DFT results

We ran HSE06 hybrid DFT on Zn₂SSe [Pmn2₁] and found that its conventional cell volume is 172.0 Å³, its number of formula units Z is 2 and its volume per atom is 21.50 Å³.

When ScBiCu₂Se₄ [Amm2] is calculated with DFT (PBEsol), the conventional cell volume is 388.5 Å³ and the number of atoms in the cell is 16.